Calculated properties

SevenNet-0 (machine-learned potential) predicts that Sc4Se4TeS [C2/m] has a polycrystalline shear wave velocity of 2.310 km s⁻¹ and a θD^el of 260.1 K.

SevenNet-l3i5 (machine-learned potential) gives HfZr5C4N2 [C2/m] a polycrystalline shear wave velocity of 4.177 km s⁻¹ and a θD^el of 590.5 K.